crystal  symmetry  functional  remark  total magnetic moment [μB per formula unit]
orthorhombic CoPd2Ni  Pmm2, No. 25  DFT-PBE  another spin order may be lower  3.22
monoclinic BiIn2O5  C2/c, No. 15  DFT (r2SCAN)  the magnetic order is undecided  0.38
monoclinic NiP2  P21/c, No. 14  DFT (r2SCAN)  -  0.00
BaLa2MnS5  I4/mcm  DFT (r2SCAN)  -  0.00